Q: What does r²SCAN+rVV10 give for YPtP2 (I-4m2)?
A: The cell volume V is 147.2 Å³ and the number of formula units Z is 2.

Q: What does DFT (PBEsol) give for AlB2-type yttrium diboride (#191)?
A: The cell volume V (3 atoms) is 35.49 Å³ and the volume per atom is 11.83 Å³.

Task: estimate the DFT (PBEsol) result for antifluorite magnesium silicide.
Answer: cell volume V (Z = 4) 253.0 Å³

Q: What does DFT-LDA give for PtPdGeSi (#31)?
A: The cell volume V (8 atoms) is 121.1 Å³.

Q: What does HSE06 hybrid DFT give for ZnInAlSe4 (I-4)?
A: The cell volume V (Z = 2) is 367.6 Å³ and the volume per atom is 26.25 Å³.

Task: estimate the SG4 result for rock salt indium monoselenide.
Answer: cell volume V 194.1 Å³ and number of formula units Z 4

Task: estimate the OFR2 result for YTiO (P4/nmm).
Answer: cell volume V 90.72 Å³ and number of atoms in the cell 6

Q: What does MACE-MPA-0+D3(BJ) (machine-learned potential) give for w-boron nitride (#186)?
A: The cell volume V is 23.08 Å³ and the number of formula units Z is 2.

Q: What does SOGGA give for Ge4Sn2S4TeSe (Cm)?
A: The cell volume V is 521.7 Å³ and the number of formula units Z is 2.

Q: What does r²SCAN+U+rVV10 give for Mn(HCO3)2 (manganous bicarbonate) (#15)?
A: The cell volume V (44 atoms) is 393.8 Å³ and the volume per atom is 8.950 Å³.

Task: estimate the r2SCAN meta-GGA result for Ca2AuZn2P3 (#194).
Answer: cell volume V 318.6 Å³ and number of formula units Z 2

Q: What does r²SCAN+D4 give for As8Se3 (R-3m)?
A: The cell volume V (hexagonal axes) is 753.4 Å³ and the number of formula units Z is 3.

Q: What does DFT (PBE) give for scheelite-type RbTcO4 (I41/a)?
A: The cell volume V (Z = 4) is 477.1 Å³.

Task: estimate the DFT-LDA result for Y16AlSi11 (P-4).
Answer: cell volume V 640.6 Å³ and number of formula units Z 1

Q: What does PBE+D3(BJ) give for Sb2Se2Te (#166)?
A: The cell volume V (hexagonal axes) is 416.0 Å³ and the number of formula units Z is 3.

Q: What does r2SCAN meta-GGA give for MgGa4As4Se (#160)?
A: The cell volume V (hexagonal axes, Z = 3) is 703.5 Å³ and the volume per atom is 23.45 Å³.

Q: What does r²SCAN+rVV10 give for In7Te10 (#155)?
A: The cell volume V (hexagonal axes, 102 atoms) is 3705 Å³ and the volume per atom is 36.32 Å³.

Task: estimate the PET-MAD-S 1.6 (machine-learned potential) result for Nb2VSiGe5 (#5).
Answer: cell volume V (Z = 2) 276.0 Å³

Q: What does PET-OMat-S (machine-learned potential) give for W (Im-3m)?
A: The cell volume V is 32.33 Å³, the number of atoms in the cell is 2 and the volume per atom is 16.17 Å³.

Task: estimate the PET-OMat-S (machine-learned potential) result for calcite-type magnesium carbonate.
Answer: cell volume V (hexagonal axes, Z = 6) 289.4 Å³

Task: estimate the r2SCAN meta-GGA result for Mg3Sc2N4 (P-3m1).
Answer: cell volume V 214.9 Å³ and number of atoms in the cell 18

Q: What does MACE-MPA-0 (machine-learned potential) give for Cs2SnPbCl6 (#123)?
A: The cell volume V is 369.4 Å³, the number of formula units Z is 1 and the volume per atom is 36.94 Å³.

Task: estimate the r2SCAN meta-GGA result for La7Os4C9 (#12).
Answer: cell volume V 732.0 Å³, number of atoms in the cell 40 and volume per atom 18.30 Å³

Q: What does optB88-vdW give for RhAg4 (I4/m)?
A: The cell volume V is 170.2 Å³ and the number of atoms in the cell is 10.